Simulation summary

Ba$_2$SnSb$_2$ [Cmc2$_1$] by r2SCAN+rVV10 → mean phonon frequency 89 1/cm, Debye temperature from the mean lattice vibrational frequency 170 K, largest gap in the phonon spectrum 11 1/cm, vibrational energy at 0 K 16.5 meV atom⁻¹, isochoric specific heat capacity (298 K) 0.192 J/g·K
spinel CdCr$_2$Se$_4$ by r2SCAN → average vibrational frequency of the cadmium atoms 106 1/cm, average vibrational frequency of the chromium atoms 222 1/cm, average vibrational frequency of the selenium atoms 159 1/cm